Sc4Pd3Si (Im-3m); r2SCAN; cell volume V (16 atoms) 286.4 Å³; volume per atom 17.90 Å³
orthorhombic Pd(CN)2 (#43); r2SCAN+rVV10; cell volume V 680.4 Å³; number of atoms in the cell 40; volume per atom 17.01 Å³
Cs2AcLaSe2S2 (P2/m); PBEsol; cell volume V (8 atoms) 276.1 Å³
monoclinic lithium calcium rhodium nitride (Li3Ca4RhN4) (#6); r2SCAN; cell volume V 171.6 Å³; number of atoms in the cell 12
beta-Sn (I41/amd); PBEsol; cell volume V 106.7 Å³; number of atoms in the cell 4; volume per atom 26.68 Å³
orthorhombic K2NaI2Br (#71); PET-OMat-S (machine-learned potential); cell volume V 482.0 Å³; number of formula units Z 2
tetragonal potassium rubidium sodium sulfide (KRbNa2S2) (#99); WC; cell volume V 160.2 Å³; number of atoms in the cell 6; volume per atom 26.70 Å³
triclinic ScTeSe (#1); HSE06; cell volume V (Z = 2) 145.2 Å³
monoclinic MgBeZrSiN4 (#7); r2SCAN; cell volume V (Z = 2) 174.6 Å³
LaCu3O2(CO3) (P3m1); r2SCAN+rVV10; cell volume V 148.8 Å³; number of formula units Z 1; volume per atom 14.88 Å³
Mg2AsBr (R-3m); PBE+D3; cell volume V (hexagonal axes) 275.1 Å³; number of atoms in the cell 12
V2AlC MAX phase (#194); BEEF-vdW; cell volume V 95.92 Å³; number of atoms in the cell 8